Al1 F6 Ga2 Na1 (Fm$\bar{3}$m, no. 225) was studied in HSE06 hybrid DFT, where its calculated smallest direct gap equals 5.14 eV.